DFT results

C₈H₇NO₄S (P1̄)
functional: r²SCAN
r²SCAN energy gap without spin-orbit interaction: 1.93 eV

F-43m InAs(100) on P-4m2 AlInAs2(001) [zincblende (100)], fit 4
functional: r²SCAN+rVV10
remark: not checked against measurements
ΔEv (InAs relative to AlInAs₂): 0.15 eV
ΔEc (InAs relative to AlInAs₂): -0.95 eV